Calculated properties

Within r2SCAN+U, LaBiFe$_{4}$O$_{9}$ (Pmc2$_{1}$, No. 26) is found to have a volume of the conventional unit cell of 408.6 Å³ and a number of formula units Z of 2.
Within DFT (PBE), NaLi$_{2}$Cu$_{3}$Cl$_{6}$ (P31m, No. 157) is found to have a volume of the conventional unit cell (Z = 1) of 258.6 Å³.
Within r2SCAN meta-GGA, NaAgBr$_{2}$ (P3m1, No. 156) is found to have a volume of the conventional unit cell (12 atoms) of 301.7 Å³.
Zr4Ti4Ag3Au (I4mm) was studied in HSE06 hybrid DFT, where its volume of the conventional unit cell (24 atoms) equals 458.2 Å³.
HgZn$_{2}$S$_{2}$Se (R3m, No. 160) was studied in r2SCAN+D3(BJ), where its volume of the conventional unit cell (hexagonal axes) equals 399.1 Å³ and its number of formula units Z equals 3.
BaSi (Cmcm, No. 63) was studied in SevenNet-l3i5 (machine-learned potential), where its volume of the conventional unit cell equals 255.7 Å³ and its number of formula units Z equals 4.
BaCaGe$_{4}$ (Immm, No. 71) was studied in r2SCAN meta-GGA, where its volume of the conventional unit cell equals 311.2 Å³ and its number of formula units Z equals 2.
Within DFT-LDA, ScHf$_{2}$NbO$_{8}$ (Cmm2, No. 35) is found to have a volume of the conventional unit cell of 283.3 Å³ and a number of formula units Z of 2.
Within DFT (PBEsol), DyOF (R$\bar{3}$m, No. 166) is found to have a volume of the conventional unit cell (hexagonal axes, Z = 6) of 234.6 Å³.
ScAgSTe (Pmm2, No. 25) was studied in r2SCAN meta-GGA, where its volume of the conventional unit cell (4 atoms) equals 93.80 Å³ and its volume per atom equals 23.45 Å³.
Within MACE-MPA-0 (machine-learned potential), YFe$_{2}$GeSi (I4mm, No. 107) is found to have a volume of the conventional unit cell (10 atoms) of 154.4 Å³ and a volume per atom of 15.44 Å³.
Within DFT-LDA, MoPt (Pmma, No. 51) is found to have a volume of the conventional unit cell (Z = 2) of 58.73 Å³.
Within r2SCAN meta-GGA, Ta$_{3}$TiC$_{2}$ (Pm, No. 6) is found to have a volume of the conventional unit cell (6 atoms) of 81.67 Å³.
Ba$_{2}$PI (R$\bar{3}$m, No. 166) was studied in HSEsol, where its volume of the conventional unit cell (hexagonal axes) equals 469.9 Å³ and its number of atoms in the cell equals 12.
Within r2SCAN+U, (NH$_{4}$)$_{2}$NaVF$_{6}$ (C2/m, No. 12) is found to have a volume of the conventional unit cell (36 atoms) of 297.0 Å³.
Within DFT-LDA, bcc Ta is found to have a volume of the conventional unit cell (2 atoms) of 34.38 Å³.